According to r²SCAN+rVV10, Mg₂Hg₈SeS₉ (P4̄) has a hydrogenic donor binding energy of 3.5 meV, a donor Bohr radius of 119.5 Å and a static relative permittivity εr screening a point charge of 17.4. At the r²SCAN+rVV10 level, BeIn₂Se₄ (I4̄) shows a hydrogenic donor binding energy of 26.2 meV, a donor Bohr radius of 27.2 Å and a static relative permittivity εr screening a point charge of 10.1.